DFT results

VRh3 in Pm-3m, +2.4% axial strain in the [001] direction by DFT-r2SCAN → density 11.00 g/cm³, mean distance to the nearest neighbour 2.650 Å, shortest distance from V to its first shell of neighbours 2.650 Å, longest distance from V to its first shell of neighbours 2.692 Å, mean transverse strain -0.688 %
Ir3ZnB2 in Pmma by DFT-r2SCAN → colour CIELAB (L*) 73, colour CIELAB (a*) -1, colour CIELAB (b*) 1, colour CIELAB (C*) 1
Ca2Zr3O8 in C2/m, at a temperature of 300 K by DFT-r2SCAN → cubic forces at classical thermal displacements percent of harmonic 15, four phonon percent of heat carrying phonons scattering 4, tunnelling percent of conductivity 6
Sc5Al3N8 in R-3m by DFT-PBEsol → lowest optical phonon at the zone centre (negative if imaginary) 86.53 cm⁻¹, mean electronic relative permittivity 9.065, mean lattice thermal conductivity at 300 K 20.99 W/(m K), lattice thermal conductivity across the c axis at 300 K 21.39 W/(m K), lattice thermal conductivity along the c axis at 300 K 20.18 W/(m K), mean lattice thermal conductivity at 300 K with a single isotope of each element 20.99 W/(m K)